According to PBEsol, Si: silicon with 4 O added and 1 Si removed, structure 87968f has an E − E_initial of -1.60 eV.
According to PBEsol, HfO2: polar orthorhombic HfO2 with 1 La and 1 Zr added, and 2 Hf and 1 O removed, in charge state −2, structure f9d074 has an E − E_initial of -0.37 eV.